First-principles data

RhBi2 (P21/c) was studied in r2SCAN + spin-orbit coupling (remark: The undoped crystal's own electrons and holes change the coefficient by 10 μV/K or more up to 10²⁰ per cm³ at 300 K, up to 10²¹ at 600 K and up to 10²¹ at 900 K, and the second set's often at heavier doping and lower temperature too. Those values, of which some even have their sign reversed, hang on the overlap, and on giving electrons and holes the same relaxation time. HSE06 gives these bands no gap), where its undoped conductivity over relaxation time (best conducting, 300 K) equals 25 ×10¹⁸ per Ω m s, its undoped conductivity over relaxation time (best conducting, 600 K) equals 36 ×10¹⁸ per Ω m s, its undoped conductivity over relaxation time (best conducting, 900 K) equals 48 ×10¹⁸ per Ω m s, its undoped conductivity over relaxation time (second, 300 K) equals 21 ×10¹⁸ per Ω m s, its undoped conductivity over relaxation time (second, 600 K) equals 33 ×10¹⁸ per Ω m s and its undoped conductivity over relaxation time (second, 900 K) equals 46 ×10¹⁸ per Ω m s. SrLaAuTe2Se (Cmcm) was studied in r2SCAN and r2SCAN+rVV10, where its highest polar longitudinal frequency equals 176 cm-1. Within r2SCAN + spin-orbit coupling, conduction electrons in Cu2MgSe2 (R-3m, #166) (remark: The undoped crystal's own electrons and holes change the coefficient by 10 μV/K or more up to 10¹⁸ per cm³ at 900 K, and the second set's often at heavier doping and lower temperature too. Those values hang on the gap, and on giving electrons and holes the same relaxation time. r2SCAN usually makes a gap too narrow. HSE06 gives these bands a gap of 1.27 eV) is found to have a Seebeck coefficient at 600 K (doping 1e+18 per cm³) of -295 μV/K and a Seebeck coefficient at 600 K (doping 1e+19 per cm³) of -127 μV/K. Within PBEsol, MgO3Zn2 (Immm, #71) is found to have an energy relative to the P-3m1 structure of -3.44 meV/atom. the BiO7Y3(010) surface (P-1, #2) (terminated by 3 O over Y, from the bulk band edges) was studied in HSE06, where its surface electron affinity equals 4.00 eV. Within r2SCAN+rVV10, AgAs2KSi (Cmme, #67) is found to have a hole mass (along a) of 0.10 m_e, a hole mass (along b) of 1.1 m_e and a hole mass (along c) of 1.5 m_e. BBiS4Sr (P2_1/m, #11) was studied in r2SCAN, where its energy above hull equals 40 meV/atom, its cohesive energy equals 4.18 eV/atom, its density equals 4.71 g/cm³ and its formation energy with spin-orbit coupling equals -0.973 eV/atom. Within r2SCAN + spin-orbit coupling, Nb6RhV (Pm-3, #200) is found to have an orbital moments (spins along a, V) of -0.046 μB. Y6PtSe3S2 (C2/m) was studied in r2SCAN, where its elastic constant (C11) equals 163 GPa, its elastic constant (C12) equals 29.5 GPa, its elastic constant (C13) equals 39.7 GPa, its elastic constant (C22) equals 141 GPa, its elastic constant (C23) equals 76.5 GPa and its elastic constant (C33) equals 125 GPa. Holes in B2K3Nb3O12 (P31m, #157) was studied in r2SCAN + spin-orbit coupling (remark: The holes are so heavy that they may hop rather than move in bands, which the calculation assumes), where its Seebeck coefficient at 600 K (doping 1e+18 per cm³) equals 886 μV/K, its Seebeck coefficient at 600 K (doping 1e+19 per cm³) equals 687 μV/K, its Seebeck coefficient at 600 K (doping 1e+20 per cm³) equals 489 μV/K and its Seebeck coefficient at 600 K (doping 1e+21 per cm³) equals 294 μV/K. Within r2SCAN, F8NpSrTl2 (Pmmm, #47) is found to have an energy of formation of -3.37 eV per atom. C3Ca3N3Rh (P6_3/m, #176) was studied in r2SCAN + spin-orbit coupling (remark: The undoped crystal's own electrons and holes change the coefficient by 10 μV/K or more up to 10¹⁸ per cm³ at 600 K and up to 10¹⁹ at 900 K, and the second set's often at heavier doping and lower temperature too. Those values, of which some even have their sign reversed, hang on the gap, and on giving electrons and holes the same relaxation time. r2SCAN usually makes a gap too narrow. HSE06 gives these bands a gap of 1.29 eV), where its undoped conductivity over relaxation time (a, 600 K) equals 0.0055 ×10¹⁸ per Ω m s, its undoped conductivity over relaxation time (a, 900 K) equals 0.13 ×10¹⁸ per Ω m s, its undoped conductivity over relaxation time (c, 600 K) equals 0.0024 ×10¹⁸ per Ω m s and its undoped conductivity over relaxation time (c, 900 K) equals 0.054 ×10¹⁸ per Ω m s. As2Cs2Pd (Cmcm, #63) was studied in r2SCAN+rVV10 and r2SCAN, where its electron Frohlich coupling equals 1.72, its electron polaron binding equals 20 meV, its electron polaron mass equals 1.0 m_e, its hole Frohlich coupling equals 2.82, its hole polaron binding equals 33 meV and its hole polaron mass equals 2.7 m_e. Within r2SCAN, BaInSn (P3m1, #156) is found to have a resistivity times mean free path along worst axis of 29.2 ×10⁻¹⁶ Ω m². A dilute Sn solute in Ca2RhCu3 (R-3m) was studied in r2SCAN (remark: it replaces Cu; with a chemical potential of -0.16 eV for the replaced atom), where its heat of solution from its element equals -0.72 eV. Within r2SCAN+rVV10 shifted to the HSE06 gap, AgH4MoNSe4 (P1, #1) is found to have a refractive index at long wavelengths of 2.87, an electronic permittivity of 8.25, a refractive index at 589 nm of 3.16, a birefringence at long wavelengths of 0.074, a birefringence at 589 nm of 0.627 and an onset of direct absorption at 1 per μm of 1.74 eV. Sr4OF6 (P42/nmc) (at 300 K) was studied in r2SCAN, where its frequency below which heat is carried in 100 nm grains (50%) equals 67 cm-1 and its frequency below which heat is carried in 100 nm grains (90%) equals 151 cm-1. The (100) surface of Sr3Al2Sn2 (Immm) (11.1 Å film) was studied in HSE12s, where its calculated band gap equals 0.00 eV. Within HSE06, AgCl6Pd (C2/c, #15) is found to have a sizes of the largest moments within atomic spheres (Ag) of 0.41 μB and a sizes of the largest moments within atomic spheres (Cl) of 0.13 μB. Ti2FeCu (Fm-3m) was studied in r2SCAN, where its unscreened plasma energy of free electrons equals 4.71 eV, its lowest plasmon equals 8.03 eV, its sunlight absorbed by an opaque piece equals 44 %, its daylight through a 10 nm film equals 23 % and its mean interband ε2 from 800 to 2500 nm equals 26. Within r2SCAN + spin-orbit coupling, AsBi3S6 (Cmc2_1, #36) (remark: The undoped crystal's own electrons and holes change the coefficient by 10 μV/K or more up to 10¹⁸ per cm³ at 900 K, and the second set's often at heavier doping and lower temperature too. Those values hang on the gap, and on giving electrons and holes the same relaxation time. r2SCAN usually makes a gap too narrow. HSE06 gives these bands a gap of 1.38 eV) is found to have a undoped Seebeck coefficient (600 K) of 21 μV/K and a undoped Seebeck coefficient (900 K) of 34 μV/K. Cl6Fr2GdNa (Fm-3m, #225) was studied in r2SCAN+rVV10, where its net moment equals 0.70 μB per atom. Cs2GaNiO4 (I-4, #82) was studied in r2SCAN+U, where its density equals 5.36 g/cm³ and its energy above competing phases equals 77 meV/atom. Within TM, Cl5Cs2OTa (I4mm, #107) is found to have a volume of 28.6 Å³ per atom.